DFT-r2SCAN gives orthorhombic Ta2CrCAs (Cmcm) a total magnetic moment per formula unit of 0.00 μB.
DFT-HSE06 predicts that MnFe4Co2Pd (P42/mmc) (remark: another spin order may be lower) has a total magnetic moment per formula unit of 21.28 μB.
DFT-r2SCAN predicts that Li7O2 (I4/mmm) (remark: the magnetic order is undecided) has a total magnetic moment per formula unit of 1.00 μB.
r2SCANh predicts that monoclinic Li2SnSiS4 (Cm) has a total magnetic moment per formula unit of 0.00 μB.
DFT-r2SCAN gives Li4Mn2P3 (C2) a total magnetic moment per formula unit of 4.00 μB.
r2SCAN+rVV10 predicts that LaSb (P4/mmm) has a total magnetic moment per formula unit of 0.00 μB.
DFT-PBEsol gives tetragonal Cs2Zr9Ru12Al5Sn2 (P-4m2) a total magnetic moment per formula unit of 0.00 μB.
DFT-PBEsol predicts that hexagonal Zr6FeAl2 (P-62m) has a total magnetic moment per formula unit of 0.00 μB.